- NiHf2Te4 in Cm: r2SCAN+rVV10 magnetic moment 0.00 μB/atom
- LaAgNb4O12 in P2/c: r2SCAN magnetic moment 0.00 μB/atom
- Mn3Co6Sn2As in Immm: r2SCAN magnetic moment 1.34 μB/atom
- KAgF2 in I4_1/amd: r2SCAN+rVV10 magnetic moment 0.00 μB/atom
- Na3Ag2Te2I in R-3m: r2SCAN+rVV10 magnetic moment 0.00 μB/atom
- RbNa2ScF6 in P31c: r2SCAN magnetic moment 0.00 μB/atom
- Li2PbS3 in Cmc21: r2SCAN+rVV10 magnetic moment 0.00 μB/atom
- K2NaLaP2 in Ibam: r2SCAN magnetic moment 0.00 μB/atom
- Pb4HgTe5 in R-3m: r2SCAN+rVV10 magnetic moment 0.00 μB/atom
- NaLu(SeO4)2 in C2/m: HSE06 magnetic moment 0.00 μB/atom
- PbSnF6 in R-3: HSE06 magnetic moment 0.00 μB/atom
- cesium hexafluorozirconate (Cs2ZrF6) in P-3m1: HSE06 magnetic moment 0.00 μB/atom